According to HSE06, CdSnTe₂ [P4/mmm] (on the lattice of PbSnTe2) has a calculated electronic band gap of 0.00 eV.

At the HSE06 level, Ru₃ZnSi₂ [P4/mmm] shows a calculated electronic band gap of 0.00 eV.